DFT results

r2SCAN gives CsCuF5 (P4/mmm) a total magnetic moment per formula unit of 0.00 μ_B.
WC gives Cr1 N2 Nb1 (P4/mmm, No. 123) (remark: another spin order may be lower) a magnetic moment of 2.24 μB per formula unit.